[r2SCAN meta-GGA] Ti3TaC (C2/m): E_above_hull = 100 meV/atom, cohesive energy per atom = 6.28 eV per atom, Fermi-level density of states = 1.02 per eV per atom, Sommerfeld constant without mass enhancement = 12.05 mJ/(mol K²), density ρ = 7.39 g cm⁻³, formation energy per atom including spin-orbit coupling = -0.356 eV per atom